Computed values

Mn2NbS4 (C2/m) was studied in r2SCAN (remark: doubtful: it relaxed to a cell whose proportions differ from the given one's by over 8%), where its unit cell volume (14 atoms) equals 257.3 Å³.
Within Stillinger-Weber (force field), Hg3Se2Te (P3m1) is found to have a volume of the conventional unit cell of 179.5 Å³ and a number of atoms in the cell of 6.